Calculated properties

According to r2SCAN+rVV10 shifted to the HSE06 gap, SrAg2SnSe2S2 (No. 5) has a refractive index n at 589 nm for polarisation normal to (100) of 2.68, a refractive index n_b at 589 nm of 3.05 and a n_c(589 nm) of 3.06. At the r2SCAN + SOC level, Ca2As (No. 139) (remark: The undoped crystal's own electrons and holes change the coefficient by 10 μV/K or more up to 10²¹ per cm³ at 300 K, up to 10²¹ at 600 K and up to 10²¹ at 900 K, and the second set's often at heavier doping and lower temperature too. Those values, of which some even have their sign reversed, hang on the overlap, and on giving electrons and holes the same relaxation time. r2SCAN can close a real gap. HSE06 gives these bands a gap of 0.39 eV) shows an intrinsic Seebeck coefficient at 300 K with DOS scattering of -99 uV/K, an intrinsic Seebeck coefficient at 600 K with DOS scattering of -90 uV/K and an intrinsic Seebeck coefficient at 900 K with DOS scattering of -85 uV/K.